{"compound": "Ba2AgCuTe2F2", "space_group": "P-4m2, No. 115", "method": "r2SCAN meta-GGA", "electron effective mass m_n* (density of states) [m_0]": 0.42, "conduction band effective density of states N_c at room temperature [cm^-3]": 6.9e+18, "energy separation between the two lowest conduction bands [eV]": 0.41, "effective hole mass [m_0]": 0.77, "m_h* (DOS) [m_0]": 2.8, "VB effective density of states at room temperature [cm^-3]": 1.2e+20}
{"compound": "C26H22N6", "space_group": "P-1, No. 2", "method": "r2SCAN+rVV10", "formation enthalpy [eV per atom]": 0.0}
{"compound": "Ca2Fe2Co3C4", "space_group": "Fmmm, No. 69", "method": "r2SCAN meta-GGA", "G-modulus [GPa]": 111, "tensile modulus [GPa]": 281, "Poisson's ratio": 0.26, "density ρ [g/cm3]": 5.96, "hydrostatic bulk modulus [GPa]": 194, "A^U": 0.45}
{"compound": "La2MgPd2", "space_group": "P4/mbm, No. 127", "method": "r2SCAN meta-GGA", "g(E_F) [per eV per atom]": 0.66}
{"compound": "LiCuF4(100)", "space_group": "I4/mcm, No. 140", "method": "r2SCAN meta-GGA", "E_vac − E_VBM [eV]": 9.5}
{"compound": "Cr5Ge", "space_group": "Immm, No. 71", "method": "r2SCAN meta-GGA", "density ρ [g/cm3]": 7.02, "decomposition energy (negative if stable) [meV atom⁻¹]": 26, "cohesive energy (E_coh) [eV per atom]": 3.53, "density of states at the Fermi level [per eV per atom]": 0.46}
{"compound": "ZrPt2SSe5", "space_group": "P3m1, No. 156", "method": "HSE06+D3(BJ)", "electronic density of states near the Fermi level (within about 0.2 eV) [states/eV per atom]": 0.097}
{"compound": "RbAmTe2", "space_group": "P6_3/mmc, No. 194", "method": "r2SCAN+rVV10", "electronic density of states N(E_F) with SO coupling [per eV per atom]": 0.78}
{"compound": "Dy3ReO7", "space_group": "C222_1, No. 20", "system": "at 300 K", "method": "r2SCAN meta-GGA", "upper cut-off frequency enclosing 50% of the integrated spectral thermal conductivity κ(ω) [cm⁻¹]": 50, "upper cut-off frequency enclosing 90% of the integrated spectral thermal conductivity κ(ω) [cm⁻¹]": 160}
{"compound": "Sr3CaS4", "space_group": "Cmmm, No. 65", "method": "r2SCAN and r2SCAN+rVV10", "highest polar LO phonon frequency [cm⁻¹]": 310}
{"compound": "Ti2PtPd", "space_group": "Cmmm, No. 65", "method": "r2SCAN meta-GGA", "intrinsic resistivity at 300 K [μΩ·cm]": 23}
{"compound": "Ca2MgPtO6", "space_group": "P2_1/c, No. 14", "method": "r2SCAN meta-GGA", "G-modulus [GPa]": 68.8, "tensile modulus [GPa]": 178, "Poisson's ratio": 0.29, "density ρ [g/cm3]": 5.70, "hydrostatic bulk modulus [GPa]": 145, "A^U": 0.10}
{"compound": "P-3m1 HfS2(0001) on P6_3/mmc LiNbO2(0001)", "method": "r2SCAN+rVV10", "work of interfacial separation [J/m²]": 0.78, "shortest nearest-neighbor distance across the interface [Å]": 2.42, "interface dipole potential [eV]": 3.40}
{"compound": "RhPdBi", "space_group": "P4/nmm, No. 129", "method": "r2SCAN meta-GGA", "interband imaginary permittivity ε″ at 3 eV": 12, "interband imaginary permittivity ε″ at 5 eV": 8.6}
{"compound": "neodymium orthoferrite (NdFeO3)", "method": "r2SCAN+U", "minimum iron–oxygen bond distance d_min [Å]": 2.01, "minimum neodymium–oxygen bond distance d_min [Å]": 2.36}
{"compound": "Co3PdNi4", "space_group": "Cm, No. 8", "method": "DFT (PBEsol)", "electronic density of states near the Fermi level (within about 0.2 eV) [states/eV per atom]": 1.150, "spin polarization ratio near the Fermi energy [%]": -73.15, "maximum local spin moment [μB]": 1.773}
{"compound": "Rb2UOs3O12", "space_group": "C2, No. 5", "method": "HSE06 hybrid DFT", "computed band gap [eV]": 0.1}
{"compound": "Pd2Pt4Cu3", "space_group": "P3m1, No. 156", "method": "r2SCAN meta-GGA", "plasma frequency [eV]": 6.76, "Fermi-surface rms average of v_F [×10⁵ m/s]": 5.45, "ρ_0λ product [×10⁻¹⁶ Ω m²]": 6.84, "lowest Drude plasma frequency [eV]": 3.97, "largest intraband plasma frequency [eV]": 7.78, "electrical resistivity times electron mean free path (ρ·λ) for transport along the best axis [×10⁻¹⁶ Ω m²]": 5.39}
{"compound": "Be3Pt on amorphous ZrO2", "method": "r2SCAN with HSE06 band edges", "remark": "a learned potential made the glass; doubtful", "p-type SBH [eV]": 4.10}
{"compound": "EuAgBi", "space_group": "P6_3/mmc, No. 194", "method": "r2SCAN+U", "avg. spin mag. moment per Eu (own + induced) [μB]": 6.99}
{"compound": "K2HgPu3O12", "space_group": "P-1, No. 2", "method": "r2SCAN+U", "net spin magnetisation including spin-orbit coupling [μB per formula unit]": 1.87}
{"compound": "Tl2SeO3", "space_group": "C2/m", "method": "r2SCAN+rVV10", "Tl 6s orbital occupancy per atom": 1.7, "barycentre of the filled part of the Tl 6s band referenced to the valence band edge E_v [eV]": -3.43, "Tl 6p orbital occupancy per atom": 0.8, "barycentre of the filled part of the Tl 6p band referenced to the valence band edge E_v [eV]": -3.23, "Se 4p orbital occupancy per atom": 2.2, "barycentre of the filled part of the Se 4p band referenced to the valence band edge E_v [eV]": -5.25}
{"compound": "YScRu", "space_group": "I4mm, No. 107", "method": "r2SCAN meta-GGA", "CIELAB lightness": 74, "a* coordinate in CIELAB color space": 1, "CIELAB b*": 3, "chroma (C*_ab)": 4}
{"compound": "Mg5Ag", "space_group": "Cm", "method": "r2SCAN meta-GGA", "46 component of the elastic stiffness tensor in Voigt notation [GPa]": -2.8}
{"compound": "AgZn2GaSe4", "space_group": "Pm, No. 6", "system": "electron carriers", "method": "r2SCAN + SOC", "remark": "The undoped crystal's own electrons and holes change the coefficient by 10 μV/K or more up to 10¹⁸ per cm³ at 300 K, up to 10¹⁹ at 600 K and up to 10¹⁹ at 900 K, and the second set's often at heavier doping and lower temperature too. Those values hang on the gap, and on giving electrons and holes the same relaxation time. r2SCAN usually makes a gap too narrow. HSE06 gives these bands a gap of 0.53 eV", "Seebeck coefficient S at T = 600 K and doping concentration 1e+18 cm⁻³ [μV/K]": -66, "Seebeck coefficient S at T = 600 K and doping concentration 1e+19 cm⁻³ [μV/K]": -98, "Seebeck coefficient S at T = 600 K and doping concentration 1e+20 cm⁻³ [μV/K]": -55}
{"compound": "CuIrTeO6", "space_group": "C2/c, No. 15", "method": "r2SCAN+U", "ρ × λ (worst axis) [×10⁻¹⁶ Ω m²]": 103, "transport spin polarization P_t [%]": -100}
{"compound": "C22H18CuN2O18Yb2", "space_group": "P-1, No. 2", "method": "r2SCAN+rVV10", "24 component of the elastic stiffness tensor in Voigt notation [GPa]": 1.3, "25 component of the elastic stiffness tensor in Voigt notation [GPa]": 2.5, "26 component of the elastic stiffness tensor in Voigt notation [GPa]": 0.0, "34 component of the elastic stiffness tensor in Voigt notation [GPa]": 0.0, "35 component of the elastic stiffness tensor in Voigt notation [GPa]": 7.2, "36 component of the elastic stiffness tensor in Voigt notation [GPa]": 4.2}
{"compound": "MgNiAl9", "space_group": "P6_3/mmc, No. 194", "method": "r2SCAN meta-GGA", "wavelength of the dip in reflectivity [nm]": 660, "R_min at the reflectivity dip [%]": 70}
{"compound": "GeSbP", "space_group": "Pm", "method": "r2SCAN and r2SCAN+rVV10", "electronic dielectric constant": 15.7, "ε_ion": 1.58, "refractive index n": 3.96, "birefringence magnitude": 0.979, "reflectance in the transparent region below the gap": 0.356, "electronic polarizability α_e [Å³ per formula unit]": 15.1}
{"compound": "YMgRh2Si2", "space_group": "P-3m1", "method": "r2SCAN meta-GGA", "avg. Im ε_inter for λ from 800 to 2500 nm": 20}
{"compound": "SrCd2As2", "space_group": "P-3m1, No. 164", "system": "hole carriers", "method": "HSE06 + SOC", "Seebeck coefficient S at T = 900 K and doping concentration 1e+18 cm⁻³ [μV/K]": 558, "Seebeck coefficient S at T = 900 K and doping concentration 1e+19 cm⁻³ [μV/K]": 393, "Seebeck coefficient S at T = 900 K and doping concentration 1e+20 cm⁻³ [μV/K]": 213, "Seebeck coefficient S at T = 900 K and doping concentration 1e+21 cm⁻³ [μV/K]": 90}
{"compound": "LiTlNd2Mo4O16", "space_group": "C2/c", "system": "Nb on Mo's site, site 8f at 0.02 0.06 0.09", "method": "HSE06 hybrid DFT", "remark": "further charges may be stable; 4f levels left out", "(0/-1) thermodynamic transition level above the valence band edge [eV]": 0.75, "(0/-1) thermodynamic transition level below the conduction band edge [eV]": 3.07}